1. orthorhombic germanous chloride [Pnma, no. 62]: rev-vdW-DF2 chain–chain binding energy E_bind 173 meV/Å
2. monoclinic PaOCl₃ [C2/m, no. 12]: r2SCAN+rVV10 chain–chain binding energy E_bind 152 meV/Å, binding energy per unit chain length with the dispersion term omitted 29 meV/Å